{"formula": "Al3La2Li", "sg": "R-3m, rhombohedral", "xc": "DFT (r2SCAN)", "hyperbolic window width [eV]": 0.00, "absorptive part ε2 of the interband dielectric function averaged from 800 to 2500 nm": 39}
{"formula": "ethenetetracarbonitrile", "sg": "P21/c, monoclinic", "xc": "GLLB-SC", "CBM effective mass [m0]": 1.49}
{"formula": "PPd12Y4", "sg": "Im-3m, cubic", "xc": "DFT (r2SCAN)", "yttrium electric field gradient (Vzz) [×10²¹ V/m²]": 0.15, "Y quadrupolar asymmetry parameter ηQ": 0.00, "phosphorus electric field gradient (Vzz) [×10²¹ V/m²]": 0.00}
{"formula": "La2Cu3ZnGe4", "sg": "P-4m2", "xc": "DFT (r2SCAN)", "σ_abs/V for a small spherical nanoparticle in water at λ = 400–700 nm [μm²/μm³]": 13, "σ_abs/V for a small spherical nanoparticle in water at λ = 700–1350 nm [μm²/μm³]": 6.8}
{"formula": "Ag4Al3Ca2", "sg": "Cmce, orthorhombic", "xc": "DFT (r2SCAN)", "σ_abs/V for a small spherical nanoparticle in water at λ = 400–700 nm [μm²/μm³]": 23, "σ_abs/V for a small spherical nanoparticle in water at λ = 700–1350 nm [μm²/μm³]": 3.3}
{"formula": "YVF7", "sg": "P21/c", "xc": "r²SCAN+U", "root-mean-square displacement of yttrium atoms along a at 298 K [Å]": 0.074, "u_rms(Y) along b at 298 K [Å]": 0.072, "298 K rms displacement ⟨u_c²⟩^(1/2) of yttrium atoms [Å]": 0.075, "root-mean-square displacement of vanadium atoms along a at 298 K [Å]": 0.076, "u_rms(V) along b at 298 K [Å]": 0.073, "298 K rms displacement ⟨u_c²⟩^(1/2) of vanadium atoms [Å]": 0.071}
{"formula": "Cs3CoBr5", "sg": "I4/mcm", "xc": "r²SCAN+U+rVV10", "cobalt electric field gradient (Vzz) [×10²¹ V/m²]": -0.50, "Co quadrupolar asymmetry parameter ηQ": 0.00, "magnitude of e²qQ/h at the Co site [MHz]": 5.03, "highest nuclear quadrupole resonance frequency of cobalt [MHz]": 1.08}
{"formula": "hawleyite (cadmium monosulfide)", "case": "[111] axis strained uniaxially by +2.4%", "xc": "DFT (r2SCAN)", "orientationally averaged electronic relative permittivity εr,∞": 5.517, "isotropically averaged refractive index n(λ → ∞)": 2.349, "expt.": "unstrained CdS (hawleyite, F-43m): refractive index = 2.5 (at 589 nm); unstrained CdS (zincblende, F-43m): electronic permittivity = 5.27"}
{"formula": "IrSi3Tb", "sg": "I4mm, tetragonal", "case": "n-type conduction", "xc": "r²SCAN + spin-orbit coupling", "remark": "The undoped crystal's own electrons and holes change the coefficient by 10 μV/K or more up to 10²¹ per cm³ at 300 K, up to 10²¹ at 600 K and up to 10²¹ at 900 K, and the second set's often at heavier doping and lower temperature too. Those values, of which some even have their sign reversed, hang on the overlap, and on giving electrons and holes the same relaxation time. In the DFT code and without spin-orbit coupling, HSE06 gives these bands no gap", "Seebeck coefficient α for a doping density of 1e+18/cm³ at 900 K [μV K⁻¹]": 5, "Seebeck coefficient α for a doping density of 1e+19/cm³ at 900 K [μV K⁻¹]": 5, "Seebeck coefficient α for a doping density of 1e+20/cm³ at 900 K [μV K⁻¹]": 5, "Seebeck coefficient α for a doping density of 1e+21/cm³ at 900 K [μV K⁻¹]": 3}
{"formula": "CrMnO12P3Ti", "sg": "R3c, rhombohedral", "xc": "r²SCAN+U and HSE06", "maximum polar LO phonon wavenumber [1/cm]": 1281}
{"formula": "As3Hf2NaO12", "sg": "R-3c, rhombohedral", "case": "molybdenum replacing arsenic (Mo_As), growth conditions giving the lowest defect formation energy", "xc": "r²SCAN with HSE06 band edges", "defect formation energy at the valence band maximum (q = +1) [eV]": -2.85, "defect formation energy at the valence band maximum (q = 0) [eV]": 1.26, "defect formation energy at the valence band maximum (q = -1) [eV]": 6.28}
{"formula": "indium gallium zinc oxide", "sg": "P2/m, monoclinic", "case": "lithium-hafnium pair (Li_Zn–Hf_In), alloy with ordered site occupancy", "xc": "PBE0", "trap level Et − Ev (2+/+) [eV]": 0.43, "trap level Et − Ev (+/0) [eV]": 0.61}
{"formula": "SrBiS2F", "sg": "P4/nmm", "case": "holes", "xc": "HSE06 + spin-orbit coupling", "Seebeck coefficient α for a doping density of 1e+18/cm³ at 600 K [μV K⁻¹]": 546, "Seebeck coefficient α for a doping density of 1e+19/cm³ at 600 K [μV K⁻¹]": 378, "Seebeck coefficient α for a doping density of 1e+20/cm³ at 600 K [μV K⁻¹]": 178, "Seebeck coefficient α for a doping density of 1e+21/cm³ at 600 K [μV K⁻¹]": 45}
{"formula": "C12H26Cl2N6O12Pd", "sg": "P-1, triclinic", "xc": "r²SCAN+rVV10 shifted to the HSE06 gap", "long-wavelength limit of the optical refractive index n∞": 1.66, "optical permittivity ε_opt": 2.77, "optical constant n at 589 nm": 1.68, "birefringence in the long-wavelength limit": 0.102, "birefringence (λ = 589 nm)": 0.113, "Abbe value": 52}
{"formula": "Al2GaO6Sc", "sg": "Cm, monoclinic", "xc": "DFT (r2SCAN)", "formation energy [eV atom⁻¹]": -3.09}
{"formula": "Be2CdSe3", "sg": "Fdd2, orthorhombic", "xc": "DFT (r2SCAN)", "average QTAIM charge of Cd [e]": 0.79, "average QTAIM charge of Be [e]": 1.64, "average QTAIM charge of Se [e]": -1.36}